Mg3Ag4Al (I4/mmm) by r2SCAN meta-GGA => Fermi-level DOS projected onto Ag 4d orbitals (per eV per Ag atom) 0.027, Fermi-level DOS projected onto Al 3p orbitals (per eV per Al atom) 0.37
LaPd2Ga2 (No. 129) by r2SCAN meta-GGA => Fermi-level DOS projected onto La 5d orbitals (per eV per La atom) 0.92, Fermi-level DOS projected onto La 4f orbitals (per eV per La atom) 0.099, Fermi-level DOS projected onto Pd 4d orbitals (per eV per Pd atom) 0.25, Fermi-level DOS projected onto Ga 4s orbitals (per eV per Ga atom) 0.056, Fermi-level DOS projected onto Ga 4p orbitals (per eV per Ga atom) 0.70
Tl2NiRh3F12 (R-3m) by r2SCAN+U => Fermi-level DOS projected onto Tl 6s orbitals (per eV per Tl atom) 0.002, Fermi-level DOS projected onto Tl 6p orbitals (per eV per Tl atom) 0.015, Fermi-level DOS projected onto Ni 3d orbitals (per eV per Ni atom) 0.012, Fermi-level DOS projected onto Rh 4d orbitals (per eV per Rh atom) 1.08, Fermi-level DOS projected onto F 2p orbitals (per eV per F atom) 0.077
Ta2WTe4Se2 (No. 156) by r2SCAN+rVV10 => Fermi-level DOS projected onto Ta 5d orbitals (per eV per Ta atom) 0.73, Fermi-level DOS projected onto W 5d orbitals (per eV per W atom) 0.063, Fermi-level DOS projected onto Te 5s orbitals (per eV per Te atom) 0.005, Fermi-level DOS projected onto Te 5p orbitals (per eV per Te atom) 0.19, Fermi-level DOS projected onto Se 4p orbitals (per eV per Se atom) 0.017
LaCo (No. 166) by r2SCAN+rVV10 => Fermi-level DOS projected onto La 5d orbitals (per eV per La atom) 0.84, Fermi-level DOS projected onto La 4f orbitals (per eV per La atom) 0.081, Fermi-level DOS projected onto Co 3d orbitals (per eV per Co atom) 0.35
Ni5CuIn2 (No. 55) by r2SCAN meta-GGA => Fermi-level DOS projected onto Ni 3d orbitals (per eV per Ni atom) 0.81, Fermi-level DOS projected onto Cu 3d orbitals (per eV per Cu atom) 0.11, Fermi-level DOS projected onto In 5s orbitals (per eV per In atom) 0.11, Fermi-level DOS projected onto In 5p orbitals (per eV per In atom) 0.13
epsilon′-Mg54Ag17 by r2SCAN meta-GGA => Fermi-level DOS projected onto Ag 4d orbitals (per eV per Ag atom) 0.023
Mg2Co5GaB2 (P4/mbm) by r2SCAN meta-GGA => Fermi-level DOS projected onto Co 3d orbitals (per eV per Co atom) 0.60, Fermi-level DOS projected onto Ga 4s orbitals (per eV per Ga atom) 0.011, Fermi-level DOS projected onto Ga 4p orbitals (per eV per Ga atom) 0.18, Fermi-level DOS projected onto B 2p orbitals (per eV per B atom) 0.16
Ag2ICl2 (No. 71) by r2SCAN+rVV10 => Fermi-level DOS projected onto Ag 4d orbitals (per eV per Ag atom) 0.32, Fermi-level DOS projected onto I 5p orbitals (per eV per I atom) 0.70, Fermi-level DOS projected onto Cl 3p orbitals (per eV per Cl atom) 0.28
ZrRhCu (Imm2) by r2SCAN meta-GGA => Fermi-level DOS projected onto Zr 4d orbitals (per eV per Zr atom) 0.48, Fermi-level DOS projected onto Rh 4d orbitals (per eV per Rh atom) 0.35, Fermi-level DOS projected onto Cu 3d orbitals (per eV per Cu atom) 0.031
Zn2Ga (No. 227) by r2SCAN meta-GGA => Fermi-level DOS projected onto Zn 3d orbitals (per eV per Zn atom) 0.009, Fermi-level DOS projected onto Ga 4s orbitals (per eV per Ga atom) 0.12, Fermi-level DOS projected onto Ga 4p orbitals (per eV per Ga atom) 0.32
Mg5Pt2 (Ibam) by r2SCAN meta-GGA => Fermi-level DOS projected onto Pt 5d orbitals (per eV per Pt atom) 0.16
FePd5Cu2 (Fmm2) by r2SCAN meta-GGA => Fermi-level DOS projected onto Fe 3d orbitals (per eV per Fe atom) 0.85, Fermi-level DOS projected onto Pd 4d orbitals (per eV per Pd atom) 0.46, Fermi-level DOS projected onto Cu 3d orbitals (per eV per Cu atom) 0.17
MgCuGa5 (No. 123) by r2SCAN meta-GGA => Fermi-level DOS projected onto Cu 3d orbitals (per eV per Cu atom) 0.12, Fermi-level DOS projected onto Ga 4s orbitals (per eV per Ga atom) 0.12, Fermi-level DOS projected onto Ga 4p orbitals (per eV per Ga atom) 0.27
Sr3InN (No. 221) by r2SCAN+rVV10 => Fermi-level DOS projected onto Sr 4d orbitals (per eV per Sr atom) 0.35, Fermi-level DOS projected onto In 5s orbitals (per eV per In atom) 0.018, Fermi-level DOS projected onto In 5p orbitals (per eV per In atom) 1.31, Fermi-level DOS projected onto N 2p orbitals (per eV per N atom) 0.21
Fe3Co (No. 74) by r2SCAN meta-GGA => Fermi-level DOS projected onto Fe 3d orbitals (per eV per Fe atom) 0.30, Fermi-level DOS projected onto Co 3d orbitals (per eV per Co atom) 0.17
CaYAuSi3 (No. 69) by r2SCAN meta-GGA => Fermi-level DOS projected onto Ca 3d orbitals (per eV per Ca atom) 0.49, Fermi-level DOS projected onto Y 4d orbitals (per eV per Y atom) 0.85, Fermi-level DOS projected onto Au 5d orbitals (per eV per Au atom) 0.066, Fermi-level DOS projected onto Si 3p orbitals (per eV per Si atom) 0.15
NaCl-type PaN by r2SCAN meta-GGA => Fermi-level DOS projected onto Pa 6d orbitals (per eV per Pa atom) 0.22, Fermi-level DOS projected onto Pa 5f orbitals (per eV per Pa atom) 0.85, Fermi-level DOS projected onto N 2p orbitals (per eV per N atom) 0.014
Cu4Sb (No. 87) by r2SCAN meta-GGA => Fermi-level DOS projected onto Cu 3d orbitals (per eV per Cu atom) 0.083, Fermi-level DOS projected onto Sb 5s orbitals (per eV per Sb atom) 0.083, Fermi-level DOS projected onto Sb 5p orbitals (per eV per Sb atom) 0.41
TaNbMn (No. 107) by r2SCAN meta-GGA => Fermi-level DOS projected onto Ta 5d orbitals (per eV per Ta atom) 0.27, Fermi-level DOS projected onto Nb 4d orbitals (per eV per Nb atom) 0.34, Fermi-level DOS projected onto Mn 3d orbitals (per eV per Mn atom) 0.33
TbAsS (No. 62) by r2SCAN meta-GGA => Fermi-level DOS projected onto Tb 5d orbitals (per eV per Tb atom) 0.002, Fermi-level DOS projected onto As 4s orbitals (per eV per As atom) 0.002, Fermi-level DOS projected onto As 4p orbitals (per eV per As atom) 0.009, Fermi-level DOS projected onto S 3p orbitals (per eV per S atom) 0.001
Ag4ZnSn (P4/mmm) by r2SCAN meta-GGA => Fermi-level DOS projected onto Ag 4d orbitals (per eV per Ag atom) 0.036, Fermi-level DOS projected onto Zn 3d orbitals (per eV per Zn atom) 0.004, Fermi-level DOS projected onto Sn 5s orbitals (per eV per Sn atom) 0.084, Fermi-level DOS projected onto Sn 5p orbitals (per eV per Sn atom) 0.40
EuGe2-type CaSi2 (P-3m1) by r2SCAN meta-GGA => Fermi-level DOS projected onto Ca 3d orbitals (per eV per Ca atom) 0.16, Fermi-level DOS projected onto Si 3p orbitals (per eV per Si atom) 0.096
Zr5P2Se4 (No. 166) by r2SCAN+rVV10 => Fermi-level DOS projected onto Zr 4d orbitals (per eV per Zr atom) 0.50, Fermi-level DOS projected onto P 3p orbitals (per eV per P atom) 0.041, Fermi-level DOS projected onto Se 4p orbitals (per eV per Se atom) 0.063
BaPdZn3 (No. 63) by r2SCAN meta-GGA => Fermi-level DOS projected onto Ba 5d orbitals (per eV per Ba atom) 0.80, Fermi-level DOS projected onto Pd 4d orbitals (per eV per Pd atom) 0.15, Fermi-level DOS projected onto Zn 3d orbitals (per eV per Zn atom) 0.006
HfSb (No. 63) by r2SCAN meta-GGA => Fermi-level DOS projected onto Hf 5d orbitals (per eV per Hf atom) 0.92, Fermi-level DOS projected onto Sb 5s orbitals (per eV per Sb atom) 0.012, Fermi-level DOS projected onto Sb 5p orbitals (per eV per Sb atom) 0.17
Y2Pd3In5 (No. 36) by r2SCAN meta-GGA => Fermi-level DOS projected onto Y 4d orbitals (per eV per Y atom) 0.71, Fermi-level DOS projected onto Pd 4d orbitals (per eV per Pd atom) 0.18, Fermi-level DOS projected onto In 5s orbitals (per eV per In atom) 0.059, Fermi-level DOS projected onto In 5p orbitals (per eV per In atom) 0.38
La5Co2Sb (No. 140) by r2SCAN meta-GGA => Fermi-level DOS projected onto La 5d orbitals (per eV per La atom) 0.46, Fermi-level DOS projected onto La 4f orbitals (per eV per La atom) 0.049, Fermi-level DOS projected onto Co 3d orbitals (per eV per Co atom) 0.22, Fermi-level DOS projected onto Sb 5s orbitals (per eV per Sb atom) 0.014, Fermi-level DOS projected onto Sb 5p orbitals (per eV per Sb atom) 0.097
AuSn2 (No. 166) by r2SCAN meta-GGA => Fermi-level DOS projected onto Au 5d orbitals (per eV per Au atom) 0.11, Fermi-level DOS projected onto Sn 5s orbitals (per eV per Sn atom) 0.11, Fermi-level DOS projected onto Sn 5p orbitals (per eV per Sn atom) 0.41
La2IrGa3 (No. 69) by r2SCAN meta-GGA => Fermi-level DOS projected onto La 5d orbitals (per eV per La atom) 0.65, Fermi-level DOS projected onto La 4f orbitals (per eV per La atom) 0.10, Fermi-level DOS projected onto Ir 5d orbitals (per eV per Ir atom) 0.57, Fermi-level DOS projected onto Ga 4s orbitals (per eV per Ga atom) 0.027, Fermi-level DOS projected onto Ga 4p orbitals (per eV per Ga atom) 0.53
Mg2Rh2Ge (No. 127) by r2SCAN meta-GGA => Fermi-level DOS projected onto Rh 4d orbitals (per eV per Rh atom) 0.59, Fermi-level DOS projected onto Ge 4s orbitals (per eV per Ge atom) 0.071, Fermi-level DOS projected onto Ge 4p orbitals (per eV per Ge atom) 0.48
NbRhIn (P63/mmc) by r2SCAN meta-GGA => Fermi-level DOS projected onto Nb 4d orbitals (per eV per Nb atom) 0.74, Fermi-level DOS projected onto Rh 4d orbitals (per eV per Rh atom) 0.34, Fermi-level DOS projected onto In 5s orbitals (per eV per In atom) 0.005, Fermi-level DOS projected onto In 5p orbitals (per eV per In atom) 0.11